Calculated properties

crystal & case & functional & remark & result & experimental value \\
\hline
Ta$_{3}$B$_{2}$ (110) [P4/mbm]/NdGaO$_{3}$ (100) [Pnma] & - & r²SCAN+rVV10 with HSE06 band edges & this method failed a lab check: a barrier's change between two metals on one substrate; 4f levels left out & n-type barrier height 2.02 eV; p-type barrier height 3.66 eV & - \\
interface between Na (110) and ZrO$_{2}$ (001) (baddeleyite structure) & - & r²SCAN+rVV10 with HSE06 band edges & - & n-type barrier height 0.60 eV & - \\
Pd$_{3}$B deposited on ZnO (0001) & - & r²SCAN with HSE06 band edges & this method failed its lab check & n-type barrier height 0.11 eV; p-type barrier height 2.39 eV & - \\
Ta$_{2}$GaC (0001) [P6$_{3}$/mmc]/4H SiC (0001)A & - & r²SCAN+rVV10 with HSE06 band edges & this method failed a lab check: a barrier's change between two metals on one substrate & n-type barrier height 1.68 eV; p-type barrier height 1.47 eV & - \\
monolayer WSi2N4 on Au(100) & - & r²SCAN+rVV10 with HSE06 band edges & this method failed a lab check: a barrier's change between two contacts, against spectra & n-type barrier height 1.50 eV; p-type barrier height 1.20 eV & - \\
Hf (0001) [P6$_{3}$/mmc]/MoTe$_{2}$ (0001) [P6$_{3}$/mmc] & - & r²SCAN+rVV10 with HSE06 band edges & this method failed a lab check: a barrier's change between two metals on one substrate & n-type barrier height 0.498 eV; p-type barrier height 0.710 eV & - \\
Cu on CdSe(0001) & - & r²SCAN with HSE06 band edges & this method failed a lab check: a barrier's change between two contacts on one III–V crystal; this method failed a lab check: a barrier's change between two nitrides or other such compounds on Si or Ge & n-type barrier height -0.0652 eV; p-type barrier height 1.48 eV & Cu on CdSe: Schottky barrier for electrons 0.33 eV (300 K, n-type) \\
GaN covered by B$_{0.8}$Al$_{0.2}$O$_{1.5}$ & - & r²SCAN with hybrid band edges & a learned potential made the glass; this method failed a lab check: barrier for electrons & conduction band offset ΔE$_{c}$ (positive if lower in the semiconductor) 4.45 eV & - \\
Mg (0001) [P6$_{3}$/mmc]/SrTa$_{4}$O$_{11}$ (10$\bar{1}$2) [P6$_{3}$22] & - & r²SCAN+rVV10 with HSE06 band edges & this method failed a lab check: a barrier's change between two metals on one substrate & n-type barrier height 0.35 eV; p-type barrier height 4.56 eV & - \\
In in place of Si at the interface of PtSi(110) on Si(111) & 1.3×10¹⁴ per cm² & HSE06 & an idealized interface; the same calculation in r2SCAN failed its lab check & electron Schottky barrier height 0.65 eV; valence-band Schottky barrier 0.50 eV & - \\
S in place of Si at the interface of PtSi(001) on Si(001) & 0.84×10¹⁴ per cm² & r2SCAN & another sort of site lies lower; the Fermi level reaches a band edge; an idealized interface; this method failed its lab check & electron Schottky barrier height 0.44 eV; valence-band Schottky barrier 0.34 eV & - \\
HfN (100) [Fm$\bar{3}$m]/BaS (100) [Fm$\bar{3}$m] & - & r²SCAN+rVV10 with HSE06 band edges & this method failed a lab check: a barrier's change between two metals on one substrate & n-type barrier height 0.0336 eV; p-type barrier height 3.03 eV & - \\